Simulation summary

Formula; Space group; Theory; Bulk modulus [GPa]
tetragonal ordered YIr₂Ge₀.₅Si₁.₅; P-4m2, no. 115; r2SCAN; 190
triclinic Pd₄Cu₅Al; P-1, no. 2; r2SCAN; 171
tetragonal Y₂Pt₃ZnGe₄; P-4m2, no. 115; r2SCAN; 132
trigonal WSeS; P-3m1, no. 164; r²SCAN+rVV10; 56
tetragonal CaCuGa₂Al; I-4m2, no. 119; r2SCAN; 73
tetragonal ZrPt₇; I4/mmm, no. 139; r2SCAN; 248
B-type Er₂SiO₅; -; r2SCAN; 101
tetragonal Ag₅Sn₂; P4/mmm, no. 123; MACE-MPA-0 (machine-learned potential); 58
monoclinic ordered MgGe₀.₅Si₀.₅N₂; Pc, no. 7; r²SCAN+rVV10; 176
tetragonal SrIr₂SiAs; I4mm, no. 107; r2SCAN; 94
monoclinic UO₂(H₂AsO₄)₂·H₂O; C2/c, no. 15; r²SCAN+rVV10; 36
BaMgSi; Pnma; r2SCAN; 34